Computed values

Si2CGe [Pmn21, orthorhombic] by PBEsol -> conventional cell volume 118.3 Å³, number of atoms in the cell 8
CoNiBeSi [P42/mmc, tetragonal] by r²SCAN -> unit cell volume 77.44 Å³, number of atoms in the cell 8, volume per atom 9.680 Å³
MoNBr [P-6m2, hexagonal] by rVV10 -> unit cell volume 93.54 Å³, number of atoms in the cell 6, volume per atom 15.59 Å³
Hg4TeSO8 [P2] by r2SCAN+D3(BJ) -> unit cell volume 249.8 Å³, number of formula units Z 1
Sc3MnC3 [Cmcm, orthorhombic] by PET-OMat-S (machine-learned potential) -> unit cell volume (Z = 4) 368.0 Å³
Pb2GeSe3 [P-3m1] by LDA -> unit cell volume 149.7 Å³, number of formula units Z 1
CuAu-ordered Ga2PAs [P-4m2, tetragonal] by r2SCAN+rVV10 -> unit cell volume 85.23 Å³, number of atoms in the cell 4
wurtzite GaP [P63mc] by MACE-MPA-0+D3(BJ) (machine-learned potential) -> volume of the unit cell 81.36 Å³, number of atoms in the cell 4, volume per atom 20.34 Å³
In6C3N2 [R-3m, rhombohedral] by r²SCAN -> unit cell volume (hexagonal axes, 33 atoms) 548.1 Å³, volume per atom 16.61 Å³
TlInCl2 [P21/m] by r2SCAN+rVV10 -> volume of the conventional unit cell (8 atoms) 231.3 Å³
LiHfCoGe [F-43m, cubic] by HSE06 -> volume of the conventional unit cell 209.9 Å³, number of atoms in the cell 16
AlBN2 [P-6m2, hexagonal] by MACE-MPA-0+D3(BJ) (machine-learned potential) -> unit-cell volume 45.13 Å³, number of formula units Z 1
Ti3CN [P3112] by r²SCAN -> unit-cell volume (Z = 6) 350.1 Å³
Pd3Rh4PtAg4 [Cm, monoclinic] by BEEF-vdW -> cell volume 385.3 Å³, number of formula units Z 2, volume per atom 16.05 Å³
Hg2Zn3S2Te3 [Imm2, orthorhombic] by r2SCAN+SOC -> volume of the conventional unit cell 542.5 Å³, number of atoms in the cell 20
Ca2Pd3Au [R-3m, rhombohedral] by r²SCAN -> unit cell volume (hexagonal axes) 348.3 Å³, number of formula units Z 3
TaVS4 [C2/m, monoclinic] by r2SCAN+D3(BJ) -> unit-cell volume (Z = 4) 446.1 Å³
SrBiCuS2Se [Cmcm, orthorhombic] by r²SCAN -> cell volume V (24 atoms) 577.7 Å³
Pt5Zn3 [Pbam, orthorhombic] by r2SCAN+SOC -> cell volume (Z = 2) 231.8 Å³
cubic Ag2O by r²SCAN -> unit cell volume 107.4 Å³, number of formula units Z 2
tetragonal beta-Bi2O3 by r²SCAN -> unit cell volume (Z = 4) 347.4 Å³, volume per atom 17.37 Å³
Cs2CoSiO4 [Cmc21, orthorhombic] by PBE -> unit cell volume 618.6 Å³, number of formula units Z 4, volume per atom 19.33 Å³
BiOBr [Pnma, orthorhombic] by SevenNet-0 (machine-learned potential) -> unit-cell volume 274.9 Å³, number of atoms in the cell 12
SrHfTe3 [C2, monoclinic] by r2SCAN+rVV10 -> unit cell volume 723.4 Å³, number of formula units Z 4